Simulation summary

Within r²SCAN, tetragonal GaZr<sub>4</sub>N<sub>4</sub> (No. 99) is found to have a shear modulus μ of 93 GPa and an E of 240 GPa.

Within r²SCAN, rhombohedral Ta<sub>2</sub>Mn<sub>3</sub>Fe (No. 166) is found to have a shear modulus μ of 112 GPa, an E of 277 GPa, a Poisson ratio of 0.24, a D<sub>calc</sub> of 11.9 g/cm3, a bulk modulus of 174 GPa and a universal anisotropy factor A<sub>U</sub> of 0.07.

Within r2SCAN+U, cubic RbKMnF<sub>6</sub> (No. 216) is found to have a shear modulus μ of 10.0 GPa, an E of 26.1 GPa, a Poisson ratio of 0.30, a D<sub>calc</sub> of 3.39 g/cm3, a bulk modulus of 21.8 GPa and a universal anisotropy factor A<sub>U</sub> of 0.02.

Within r²SCAN, tetragonal MgHfN<sub>2</sub> (No. 141) is found to have a shear modulus μ of 158 GPa, an E of 377 GPa, a Poisson ratio of 0.19, a D<sub>calc</sub> of 8.59 g/cm3, a bulk modulus of 201 GPa and a universal anisotropy factor A<sub>U</sub> of 0.30.

tetragonal La<sub>5</sub>ON<sub>4</sub> (No. 87) was studied in GGA-PBEsol, where its shear modulus μ equals 70 GPa and its E equals 180 GPa.

Hf2Pt2Cu2InAl (P-4m2) was studied in r²SCAN, where its shear modulus μ equals 40 GPa and its E equals 112 GPa.

MoFe2 Laves phase (P63/mmc) was studied in r²SCAN, where its shear modulus μ equals 107 GPa, its E equals 273 GPa, its Poisson ratio equals 0.28, its D<sub>calc</sub> equals 8.81 g/cm3, its bulk modulus equals 203 GPa and its universal anisotropy factor A<sub>U</sub> equals 0.02.

Co3TbB2 (P6/mmm, no. 191) was studied in r²SCAN, where its shear modulus μ equals 139 GPa, its E equals 340 GPa, its Poisson ratio equals 0.23, its D<sub>calc</sub> equals 9.19 g/cm3, its bulk modulus equals 208 GPa and its universal anisotropy factor A<sub>U</sub> equals 0.08.

orthorhombic Ba<sub>3</sub>In<sub>2</sub>Ge<sub>2</sub> (No. 71) was studied in r²SCAN, where its shear modulus μ equals 21.3 GPa, its E equals 53.0 GPa, its Poisson ratio equals 0.24, its D<sub>calc</sub> equals 5.39 g/cm3, its bulk modulus equals 34.1 GPa and its universal anisotropy factor A<sub>U</sub> equals 0.39.

tetragonal CrNiPdPt (No. 119) was studied in r²SCAN, where its shear modulus μ equals 90.6 GPa, its E equals 234 GPa, its Poisson ratio equals 0.29, its D<sub>calc</sub> equals 12.5 g/cm3, its bulk modulus equals 188 GPa and its universal anisotropy factor A<sub>U</sub> equals 0.66.

Within r²SCAN, orthorhombic Sr<sub>2</sub>RhIr<sub>2</sub> (No. 71) is found to have a shear modulus μ of 42.0 GPa, an E of 110 GPa, a Poisson ratio of 0.32, a D<sub>calc</sub> of 9.72 g/cm3, a bulk modulus of 91.9 GPa and a universal anisotropy factor A<sub>U</sub> of 1.4.

orthorhombic La<sub>2</sub>Zn<sub>2</sub>In<sub>3</sub> (No. 63) was studied in r²SCAN, where its shear modulus μ equals 40.6 GPa, its E equals 99.8 GPa, its Poisson ratio equals 0.23, its D<sub>calc</sub> equals 6.96 g/cm3, its bulk modulus equals 61.3 GPa and its universal anisotropy factor A<sub>U</sub> equals 0.20.